At the hybrid DFT (HSE06) level, Al2SiTe [Pna21] shows a calculated least direct gap of 1.62 eV.
At the hybrid DFT (HSE06) level, monoclinic MnSnS4 [P2/m] shows a calculated least direct gap of 1.10 eV and a calculated band gap with spin-orbit coupling of 0.83 eV.
According to hybrid DFT (HSE06), monoclinic ThVO4Cl [C2/m] has a calculated least direct gap of 4.22 eV, a calculated band gap with spin-orbit coupling of 4.00 eV and a calculated least direct gap with spin-orbit coupling of 4.21 eV.
According to r2SCAN+U, PbNpOsO6 [P-31c] has a calculated least direct gap of 1.12 eV and a calculated band gap with spin-orbit coupling of 0.92 eV.
According to hybrid DFT (HSE06), monoclinic C8H5F [P21] has a calculated least direct gap of 4.60 eV and a calculated band gap with spin-orbit coupling of 4.42 eV.
According to hybrid DFT (HSE06), NaYGaSbO6 [Pc] has a calculated least direct gap of 4.42 eV and a calculated band gap with spin-orbit coupling of 4.41 eV.
According to hybrid DFT (HSE06), orthorhombic C12H18F4O6 [P21212] has a calculated least direct gap of 7.07 eV and a calculated band gap with spin-orbit coupling of 7.04 eV.
At the hybrid DFT (HSE06) level, orthorhombic Li2CaTa2O7 [Cmcm] shows a calculated least direct gap of 4.15 eV, a calculated band gap with spin-orbit coupling of 4.13 eV and a calculated least direct gap with spin-orbit coupling of 4.15 eV.